Computed values

compound & space group & method & remark & result \\
\hline
PbSi3C4 & Cm & DFT (PBEsol) & - & conventional cell volume (Z = 2) 192.6 Å³ \\
potassium fluoride (KF$_{2}$) & No. 166 & PBEsol+D3 & - & conventional cell volume (hexagonal axes, Z = 6) 363.5 Å³ \\
intermetallic Pu$_{3}$Ga & No. 221 & DFT (PBEsol) & not the ground state & conventional cell volume 87.60 Å³; number of atoms in the cell 4 \\
magnesium cadmium zinc oxide (Mg$_{8}$Cd$_{7}$ZnO$_{16}$) & No. 2 & r²SCANh & - & conventional cell volume 348.8 Å³; number of atoms in the cell 32; volume per atom 10.90 Å³ \\
Ni2CuGa & P4/mmm & DFT-LDA & - & conventional cell volume (4 atoms) 43.57 Å³ \\
GeSi$_{4}$ & No. 88 & DFT (r2SCAN) & - & conventional cell volume 412.4 Å³; number of atoms in the cell 20 \\
tantalum rhenium telluride (TaReTe$_{4}$) & No. 51 & r²SCAN+rVV10 & - & conventional cell volume (Z = 2) 314.2 Å³ \\
lithium sodium copper sulfide (LiNa$_{2}$CuS$_{2}$) & No. 187 & PET-OMat-S (machine-learned potential) & - & conventional cell volume (6 atoms) 108.5 Å³ \\
intermetallic MoWAu$_{4}$ & No. 38 & MACE-MPA-0 (machine-learned potential) & - & conventional cell volume 201.4 Å³; number of formula units Z 2 \\
nickel copper germanide (Ni$_{3}$CuGe$_{4}$) & No. 6 & r²SCAN+rVV10 & - & conventional cell volume (Z = 1) 109.1 Å³ \\
MnFe2CoNi8 & P4/mmm & DFT (PBE) & - & conventional cell volume 134.2 Å³; number of atoms in the cell 12 \\
silver gold sulfide (AgAuS$_{2}$) & No. 12 & DFT (r2SCAN) & - & conventional cell volume (8 atoms) 168.9 Å³; volume per atom 21.11 Å³ \\
zinc manganese plutonium oxide (Zn$_{2}$MnPuO$_{6}$) & No. 15 & r²SCAN+U & - & conventional cell volume (40 atoms) 496.8 Å³ \\
cadmium tin oxide (CdSnO$_{2}$) & No. 107 & DFT-LDA & - & conventional cell volume (Z = 2) 137.0 Å³; volume per atom 17.12 Å³ \\
potassium sodium carbide (KNaC$_{2}$) & No. 59 & DFT-LDA & - & conventional cell volume 145.4 Å³; number of formula units Z 2 \\
Sn5Ge4Si & Imm2 & BLYP & - & conventional cell volume 636.5 Å³; number of atoms in the cell 20 \\
B$_{4}$P$_{3}$N & No. 221 & GFN1-xTB (tight binding) & - & conventional cell volume 75.61 Å³; number of atoms in the cell 8; volume per atom 9.451 Å³ \\
BiTeI & No. 11 & r²SCAN+rVV10 & - & conventional cell volume 233.2 Å³; number of atoms in the cell 6 \\
nickel silver antimonide (Ni$_{2}$AgSb) & No. 123 & MS0 & - & conventional cell volume 57.05 Å³; number of atoms in the cell 4 \\
MgIn2S4 & Fd-3m & PET-OMat-S (machine-learned potential) & - & conventional cell volume (Z = 8) 1291 Å³; volume per atom 23.06 Å³ \\
TeSe$_{2}$ & No. 12 & r²SCAN+rVV10 & - & conventional cell volume (Z = 2) 168.0 Å³; volume per atom 28.00 Å³ \\
hafnium tungsten vanadium oxide (Hf$_{2}$WVO$_{8}$) & No. 65 & DFT (PBEsol) & - & conventional cell volume 280.7 Å³; number of formula units Z 2 \\
copper tungsten silicide (Cu$_{5}$WSi$_{4}$) & No. 123 & BLYP & - & conventional cell volume 144.9 Å³; number of atoms in the cell 10 \\
CuK$_{5}$O$_{2}$Te & No. 123 & DFT (PBEsol) & - & conventional cell volume 253.8 Å³; number of atoms in the cell 9 \\
antiperovskite Mg$_{3}$SbN & - & DFT (r2SCAN) & - & conventional cell volume 82.00 Å³; number of formula units Z 1 \\
SnCdCu$_{2}$Te$_{2}$S$_{2}$ & No. 42 & PET-OMAD-S (machine-learned potential) & - & conventional cell volume 794.0 Å³; number of formula units Z 4; volume per atom 24.81 Å³ \\
ZnSbP & No. 1 & SG4 & - & conventional cell volume 130.4 Å³; number of atoms in the cell 6 \\
scandium tantalum vanadium oxide (Sc$_{2}$TaVO$_{8}$) & No. 82 & DFT (r2SCAN) & - & conventional cell volume (24 atoms) 256.5 Å³ \\
Mg$_{3}$BN$_{3}$ & No. 123 & DFT (PBEsol) & - & conventional cell volume (7 atoms) 74.72 Å³; volume per atom 10.67 Å³ \\
Cs2Ba2PAs & P4mm & DFT-LDA & - & conventional cell volume 240.1 Å³; number of formula units Z 1 \\
cesium copper gold carbide (Cs$_{2}$CuAuC$_{4}$) & No. 123 & DFT (PBEsol) & - & conventional cell volume (8 atoms) 224.1 Å³ \\
intermetallic LiRhIn$_{2}$ & No. 225 & DFT (r2SCAN) & - & conventional cell volume (16 atoms) 269.9 Å³; volume per atom 16.87 Å³ \\